First-principles data

With BEEF-vdW, we obtain for Ag2ZnSn (Cmmm) a unit cell volume of 161.8 Å³ and a number of formula units Z of 2.

With PBEsol, we obtain for SnGeO4 (Cmmm) a conventional cell volume (12 atoms) of 129.3 Å³ and a volume per atom of 10.78 Å³.

With r2SCAN+rVV10, we obtain for FrCmS2 (R-3m) a cell volume (hexagonal axes, 12 atoms) of 368.4 Å³.

Calculations on orthorhombic Sc₃VO₄Br₄ (Fmm2, #42) with CHGNet 0.3.0+D3(BJ) (machine-learned potential) yield a volume of the conventional unit cell (48 atoms) of 968.9 Å³ and a volume per atom of 20.19 Å³.

Calculations on orthorhombic V₂Nb₃CN₄ (Immm, #71) with PBE yield a cell volume (Z = 2) of 204.2 Å³ and a volume per atom of 10.21 Å³.

Calculations on tetragonal CaCoO₂ (P4/mmm, #123) with PBE yield a unit cell volume (Z = 1) of 47.17 Å³.

Calculations on tetragonal Rb₂ICl (P4/mmm, #123) with PET-OMAD-S (machine-learned potential) yield a conventional cell volume of 170.7 Å³, a number of formula units Z of 1 and a volume per atom of 42.68 Å³.

Calculations on delafossite CuScO2 (R-3m) with SevenNet-l3i5+D3(BJ) (machine-learned potential) yield a unit cell volume (hexagonal axes, 12 atoms) of 152.4 Å³ and a volume per atom of 12.70 Å³.

With r2SCAN, we obtain for PdNiSi (P42/mmc) a volume of the conventional unit cell (Z = 2) of 83.03 Å³.

With PET-OMat-S (machine-learned potential), we obtain for hexagonal NiCu (P6̄m2, #187) a conventional cell volume (Z = 1) of 22.39 Å³.

With r2SCAN+rVV10, we obtain for rhombohedral Co₂CrRh₃S₈ (R3̄m, #166) a unit-cell volume (hexagonal axes) of 703.9 Å³ and a number of atoms in the cell of 42.

With r2SCAN+D3(BJ), we obtain for tetragonal CuSn₂Zn₃O₆ (P4mm, #99) a unit-cell volume of 179.2 Å³ and a number of formula units Z of 1.

With PBE, we obtain for orthorhombic B₄AlAs₅ (Imm2, #44) a unit cell volume (20 atoms) of 313.2 Å³.

With PBE, we obtain for orthorhombic Ce₂AlSi₃ (Imm2, #44) a unit cell volume of 247.4 Å³ and a number of formula units Z of 2.

Calculations on monoclinic Y₂ZnAl₆ (C2/m, #12) with PBEsol (remark: doubtful: it relaxed to a cell whose proportions differ from the given one's by over 8%) yield a volume of the conventional unit cell of 337.8 Å³ and a number of formula units Z of 2.

With PET-OMAD-S (machine-learned potential), we obtain for wurtzite GaN (P63mc) a conventional cell volume (Z = 2) of 45.52 Å³ and a volume per atom of 11.38 Å³.